First-principles data

We ran r²SCAN on the inner-shell 4f electrons of Hf atoms in HfFeSi2 in Immm (reference: hafnium, in space group 194) and found that its binding energy from the Fermi level is 14.11 eV, its binding energy shift is -0.09 eV, its initial state part of the shift is -0.26 eV and its screening part of the shift is 0.17 eV.

When the inner-shell 4f7/2 electrons of Bi atoms in LaBi in Fm-3m is calculated with HSE (remark: The crystal has few states at the Fermi level, so the lifted electron may raise that level in the supercell, and the energy with it. In r2SCAN such crystals' lines lay up to 0.8 eV above those with the electron taken out), the binding energy from the Fermi level is 154.82 eV.

We ran r²SCAN on the V 2p core level of VZn5 in Cmmm (reference: vanadium, in space group 229) and found that its binding energy from the Fermi level is 511.59 eV, its binding energy shift is -0.51 eV, its initial state part of the shift is 0.28 eV and its screening part of the shift is -0.80 eV.